La3ScMg4 (P4/mmm) | DFT-r2SCAN | R(450 nm): 57 % | R(550 nm): 57 % | R(633 nm): 64 % | R(650 nm): 64 %